DFT results

| Compound | Space group | Theory | Remark | Coefficient of linear expansion at 300 K averaged over the three principal axes [ppm/K] | Grüneisen parameter at 300 K |
|---|---|---|---|---|---|
| cubic scandium bismuth antimonide Sc4Bi3Sb | Pm-3m, No. 221 | DFT (PBEsol) | doubtful: the k-mesh, or the interpolation on it, may be too coarse | 11.96 | 1.544 |